With PBEsol, we obtain for Mo6NiSe8 (space group R-3, no. 148) a conventional cell volume (hexagonal axes, 45 atoms) of 850.2 Å³. With r2SCAN, we obtain for AlTa3O9 (space group Pmc21, no. 26) a conventional cell volume of 307.6 Å³ and a number of formula units Z of 2. Calculations on NaSbSe2 (space group P41212, no. 92) with r2SCAN+rVV10 yield a conventional cell volume of 415.0 Å³, a number of atoms in the cell of 16 and a volume per atom of 25.94 Å³. Calculations on Sr2Nb5O9 (space group P4/mmm, no. 123) with BEEF-vdW yield a conventional cell volume of 213.0 Å³, a number of atoms in the cell of 16 and a volume per atom of 13.31 Å³.